Calculated properties

Task: estimate the PBE+D3(BJ) result for trigonal VZrS2Se2 in P-3m1, no. 164.
Answer: unit cell volume 120.0 Å³ and number of atoms in the cell 6